r2SCAN+rVV10 gives a Sn-for-Ta substitution in Heusler TaCo2Al (substitution level 1/8) an energy of substitution of 1.55 eV.
SevenNet-0 (machine-learned potential) gives an As-for-Se substitution (site 2 of 3) in La3CuSiSe7 (P6_3, No. 173) (substitution level 1/14) an energy of substitution of 1.71 eV.
r2SCAN+rVV10+SOC gives a Bi-for-Se substitution (site 7 of 7) in Hf3ZrSSe7 (P3m1, No. 156) (substitution level 1/21) (remark: doubtful: it includes the strain energy of another functional's geometry) an energy of substitution of 2.99 eV.
BEEF-vdW gives a Fe-for-Co substitution (next to 5 Co, 2 Nb and 6 Ti) in Ti5NbCo6 (C2/m, No. 12) (substitution level 1/12) (remark: doubtful: it includes the strain energy of another functional's geometry) an energy of substitution of 0.21 eV.
r2SCAN+rVV10 predicts that a Pd-for-Pt substitution (4-fold site) in Sr2Pt3AgSn4 (P-4m2, No. 115) (substitution level 1/12) has an energy of substitution of 0.13 eV.
SevenNet-0 (machine-learned potential) predicts that Hf substituting for Sc in ScNi2Ag (P4/mmm) (1 in 8) has an energy of substitution of 0.01 eV.
DFT-PBEsol predicts that a Sn-for-In substitution in Ag5ZnIn (P4/mmm, No. 123) (substitution level 1/4) has an energy of substitution of 0.10 eV.
r2SCAN+SOC predicts that a Hg-for-Ag substitution in Ca2Mg3Ag (P6_3/mmc, No. 194) (substitution level 1/6) (remark: doubtful: it includes the strain energy of another functional's geometry) has an energy of substitution of -0.71 eV.
DFT-HSE06 gives a Sb-for-Si substitution (site 6 of 14) in GeSi7 (P1, No. 1) (substitution level 1/28) (remark: doubtful: it includes the strain energy of another functional's geometry) an energy of substitution of 1.16 eV.
DFT-PBEsol predicts that Si substituting for Ge (site 2 of 3) in CaGeO3 wollastonite (P-1) (1 in 6) has an energy of substitution of -3.56 eV.
DFT-r2SCAN gives a Hg-for-Tl substitution in Ba2TlNbO6 (I4/m, No. 87) (substitution level 1/4) an energy of substitution of 2.25 eV.
BEEF-vdW predicts that a Ge-for-As substitution in Pd5CuAs (P4/mmm, No. 123) (substitution level 1/4) (remark: doubtful: it includes the strain energy of another functional's geometry) has an energy of substitution of -0.12 eV.